Computed values

We ran r2SCAN with spin–orbit coupling on Ti5VMn6 intermetallic (space group Immm, #71) and found that its orbital moment μ_L of V for spins parallel to the c axis is -0.022 μ_B and its μ_orb of V (spins ∥ b) is -0.022 μ_B.
We ran r²SCAN on Ba5(BO3)3Br (space group C2221) and found that its a-axis hole effective mass is 3.0 m₀, its hole eff. mass (c direction) is 5.9 m₀ and its b-axis hole mass m_h,b is 6.8 m₀.
When CdTcO4Cl (space group C2/m, #12) is calculated with r²SCAN, the calculated band-gap energy is 2.66 eV.
When Cu2PtGa intermetallic (space group Pmmn, #59) is calculated with r²SCAN, the DOS at E_F with SOC is 0.30 per eV per atom.
We ran SevenNet-l3i5 (machine-learned potential) on KNaMg2Sn4O10F2 (space group C2/m, #12) and found that its lowest zone-center optical phonon frequency (negative if imaginary) is 35.85 cm^-1.
We ran HSE06 with spin–orbit coupling on electron carriers in Ba(OH)I (space group Pnma, #62) and found that its Seebeck coefficient (1e+18 cm⁻³ doping, 600 K) is -518 μV K⁻¹, its Seebeck coefficient (1e+19 cm⁻³ doping, 600 K) is -327 μV K⁻¹, its Seebeck coefficient (1e+20 cm⁻³ doping, 600 K) is -169 μV K⁻¹ and its Seebeck coefficient (1e+21 cm⁻³ doping, 600 K) is -59 μV K⁻¹.
When LaZn3P3 (lanthanum zinc phosphide) (space group P6_3/m, #176) is calculated with r²SCAN, the average electron effective mass is 0.46 m₀.
When Ra4Pd intermetallic (space group P2/m, #10) is calculated with r2SCAN+rVV10, the small-sphere absorption in water over the 400–700 nm range is 42 μm²/μm³ and the small-sphere absorption in water over the 700–1350 nm range is 7.5 μm²/μm³.
We ran r²SCAN on AuSc3O6 (gold scandium oxide) (space group P-1, #2) (remark: without LO-TO splitting) and found that its highest optical phonon frequency at Γ is 687 cm^-1.
When PtRhIn2 intermetallic (space group P4/mmm, #123) is calculated with r2SCAN+rVV10+SOC, the volume is 16.8 Å³ per atom.
We ran r²SCAN on CaLaIrGe2 (calcium lanthanum iridium germanide) (space group C2/m, #12) and found that its interband contribution to ε_2 at 0.5 eV is 38, its interband contribution to ε_2 at 0.75 eV is 23, its interband contribution to ε_2 at 1 eV is 19, its interband contribution to ε_2 at 1.25 eV is 17, its interband contribution to ε_2 at 1.5 eV is 16 and its interband contribution to ε_2 at 2 eV is 15.
We ran r2SCAN+rVV10 on In2NbBr4Cl2 (space group C2/m, #12) and found that its calculated band-gap energy is 0.33 eV.